DFT results

r2SCAN+rVV10 predicts that Sr3InRhO6 in R-3c has a cell volume (hexagonal axes) of 906.8 Å³, a number of atoms in the cell of 66 and a volume per atom of 13.74 Å³. DFT (r2SCAN) predicts that SnGe₂Si in #122 has a cell volume of 394.4 Å³, a number of formula units Z of 4 and a volume per atom of 24.65 Å³. DFT (r2SCAN) gives Ba₃CaPu₂O₉ in #164 a cell volume of 246.6 Å³, a number of formula units Z of 1 and a volume per atom of 16.44 Å³. hybrid DFT (HSE06) gives LaLu(PO₄)₂ in #119 a cell volume (24 atoms) of 304.8 Å³. PBEsol+U predicts that RbCuO in #139 has a cell volume (24 atoms) of 504.9 Å³ and a volume per atom of 21.04 Å³. DFT (r2SCAN) gives Na3AlAs2 in Ibam a cell volume of 576.2 Å³ and a number of atoms in the cell of 24. DFT (PBE) gives RuSTe in #8 a cell volume (Z = 6) of 381.2 Å³ and a volume per atom of 21.18 Å³. HSE06+D3 gives Hf₂S₃Se in #6 a cell volume of 141.1 Å³, a number of formula units Z of 1 and a volume per atom of 23.51 Å³. r2SCAN+rVV10 gives Cs₂CuMnI₅Cl in #42 (remark: doubtful) a cell volume of 1432 Å³ and a number of atoms in the cell of 40. DFT (PBEsol) predicts that Ti₃Ga₂N in #213 has a cell volume (24 atoms) of 312.7 Å³. DFT (PBEsol) gives InY₃Al₂N₆ in #156 a cell volume (12 atoms) of 178.9 Å³. EAM (force field) predicts that CoPdNi₂ in #156 has a cell volume (Z = 1) of 48.67 Å³.